crystal & space group & functional & result \\
\hline
AlBNP & #156 & DFT (PBEsol) & conventional cell volume 45.71 Å³; number of formula units Z 1 \\
AlNiY & #189 & rVV10 & conventional cell volume (9 atoms) 165.9 Å³ \\
WSc2B6 & #191 & DFT (r2SCAN) & conventional cell volume (9 atoms) 83.52 Å³; volume per atom 9.280 Å³ \\
SnPb2SeTe2 & #5 & DFT (r2SCAN) & conventional cell volume 389.6 Å³; number of formula units Z 2; volume per atom 32.47 Å³ \\
ZrNbCN & Pmma & hybrid DFT (HSE06) & conventional cell volume (Z = 2) 91.69 Å³; volume per atom 11.46 Å³ \\
SnAu2Mn & #225 & PET-OMat-S (machine-learned potential) & conventional cell volume (Z = 4) 302.5 Å³ \\
GeAs4STe6 & #164 & rev-vdW-DF2 & conventional cell volume (12 atoms) 322.1 Å³; volume per atom 26.84 Å³ \\
NiLa2 & #12 & DFT (PBEsol) & conventional cell volume (Z = 4) 310.5 Å³ \\